First-principles data

Compound; Symmetry; Functional; Estimated energy of Ce³⁺'s lowest 4f-5d absorption [eV]
Ba3Hf2O7; I4/mmm, tetragonal; r²SCAN+U ΔSCF, scaled to measurement; 3.67
SrLu2O4; Pnma, orthorhombic; r²SCAN+U ΔSCF, scaled to measurement; 2.61